## Sc2SiAs [Cmcm, orthorhombic]
r2SCAN results
volume of the conventional unit cell (Z = 4): 311.0 Å³

## InTiN2 [P4/mmm, tetragonal]
PBEsol results
volume of the conventional unit cell (Z = 1): 44.44 Å³
volume per atom: 11.11 Å³

## NbTaLi2O6 [C2, monoclinic]
SevenNet-l3i5 (machine-learned potential) results
volume of the conventional unit cell (20 atoms): 253.5 Å³
volume per atom: 12.68 Å³

## chalcopyrite LiInSe2 [I-42d]
r2SCAN+rVV10 results
volume of the conventional unit cell: 413.4 Å³
number of atoms in the cell: 16
volume per atom: 25.84 Å³

## LiDyS2 [R-3m]
vdW-DF3-opt2 results
volume of the conventional unit cell (hexagonal axes, Z = 6): 480.0 Å³

## TiEuO3 [Pm-3m, cubic]
B3LYP results
volume of the conventional unit cell (Z = 1): 60.65 Å³

## TiBaTe3 [C222_1, orthorhombic]
r2SCAN+rVV10 results
volume of the conventional unit cell: 635.8 Å³
number of formula units Z: 4

## WS3 [P4/nmm]
PET-OMAD-S (machine-learned potential) results
remark: doubtful: it relaxed to a cell whose proportions differ from the given one's by over 8%
volume of the conventional unit cell (Z = 2): 227.5 Å³

## HfMgLu2O6 [P2_1/c, monoclinic]
r2SCAN results
volume of the conventional unit cell (20 atoms): 235.4 Å³

## Hf2PbBaO6 [P4/mmm, tetragonal]
PBEsol results
volume of the conventional unit cell (10 atoms): 140.6 Å³

## TaRe [Cmmm]
r2SCAN results
volume of the conventional unit cell: 64.56 Å³
number of formula units Z: 2
volume per atom: 16.14 Å³

## Zn3Rh2Y3 [P-62m, hexagonal]
PBEsol results
volume of the conventional unit cell: 157.6 Å³
number of formula units Z: 1

## V5ScGe5 [C2/m, monoclinic]
PBE results
volume of the conventional unit cell (44 atoms): 653.8 Å³

## NiAs-type SnIr
GAM results
volume of the conventional unit cell (4 atoms): 81.14 Å³

## Cu2La [P6/mmm, hexagonal]
r2SCAN results
volume of the conventional unit cell (Z = 1): 61.92 Å³
volume per atom: 20.64 Å³

## Ta5Al3 [I4/mcm]
r2SCAN results
volume of the conventional unit cell (32 atoms): 542.5 Å³

## HfSr2GeO6 [Fm-3m, cubic]
MACE-MPA-0+D3(BJ) (machine-learned potential) results
volume of the conventional unit cell (Z = 4): 495.3 Å³

## Sb4Se3 [R-3m, rhombohedral]
r2SCAN+rVV10 results
volume of the conventional unit cell (hexagonal axes, 21 atoms): 597.0 Å³
volume per atom: 28.43 Å³

## MnCaBa2O6 [Fm-3m, cubic]
PBEsol results
volume of the conventional unit cell: 538.5 Å³
number of formula units Z: 4
volume per atom: 13.46 Å³

## rock salt NaF [Fm-3m, cubic]
SevenNet-l3i5 (machine-learned potential) results
volume of the conventional unit cell: 103.7 Å³
number of formula units Z: 4

## V4NbSi3 [I4/mcm, tetragonal]
PET-OMAD-S (machine-learned potential) results
volume of the conventional unit cell: 428.9 Å³
number of formula units Z: 4

## Hg4Zn4CuCo [Cmm2, orthorhombic]
SevenNet-0 (machine-learned potential) results
volume of the conventional unit cell (Z = 4): 835.6 Å³

## Sb2CNH3F14 [P2_1/m, monoclinic]
r2SCAN+rVV10 results
volume of the conventional unit cell: 512.0 Å³
number of atoms in the cell: 42

## Bi4HfSi5O18 [Pm]
HSE06 results
volume of the conventional unit cell: 403.8 Å³
number of formula units Z: 1